Calculated properties

C<sub>14</sub>H<sub>8</sub>Cl<sub>2</sub> (space group P-1) by r2SCAN+rVV10 => effective electron mass at 16° to the a* axis 1.7 m_e, effective mass of electrons at an angle of 8° to [1−11] 3.1 m_e, effective mass of electrons at an angle of 29° to [011] 7.7 m_e
NaLiSn<sub>2</sub>Br<sub>6</sub> (space group R3) by r2SCAN+rVV10 => in-plane (ab) electron effective mass 1.2 m_e, electron effective mass along [001] 0.97 m_e
Na<sub>2</sub>SrIrO<sub>4</sub> (space group I-4m2) by r2SCAN => in-plane (ab) electron effective mass 18 m_e, electron effective mass along [001] 42 m_e
KCoO<sub>2</sub> (space group I-42d) by r2SCAN+U => in-plane (ab) electron effective mass 2.3 m_e, electron effective mass along [001] 2.1 m_e
BiPd<sub>2</sub>F<sub>11</sub> (space group I4/mcm) by r2SCAN => in-plane (ab) electron effective mass 0.70 m_e, electron effective mass along [001] 0.54 m_e
SrGa12O19 (space group P63mc) by r2SCAN => in-plane (ab) electron effective mass 0.28 m_e, electron effective mass along [001] 0.30 m_e
Ce<sub>3</sub>Ti<sub>2</sub>N<sub>6</sub> (space group I4/mmm) by r2SCAN => in-plane (ab) electron effective mass 3.5 m_e
C30H28S2 (space group P-1) by r2SCAN+rVV10 => effective electron mass at 4° to the b* axis 4.2 m_e, effective electron mass at 13° to the a* axis 8.9 m_e, effective electron mass at 11° to the c direction 43 m_e